When cubic HoAs(100)/orthorhombic RuGa$_2$(010) is calculated with r²SCAN+rVV10, the shortest nearest-neighbor distance across the interface is 2.37 angstrom and the interfacial dipole is -0.94 eV.